First-principles data

Formula & Space group & Theory & Sommerfeld coefficient γ [mJ/(mol K²)] \\
\hline
AlLiRh$_2$ & Fm$\bar{3}$m & PBEsol+DMFT & 4.444 \\